{"compound": "AlRu₂BiO₆", "space_group": "#146", "system": "substitutional In impurity at the Al site (In_Al), sublattice concentration 1/4", "method": "PBEsol", "substitution energy [eV]": 3.55}
{"compound": "SnZn₈Au₆", "space_group": "#148", "system": "substitutional Ni impurity at the Zn site (Ni_Zn) (6-fold site), sublattice concentration 1/16", "method": "PBEsol", "substitution energy [eV]": 0.94}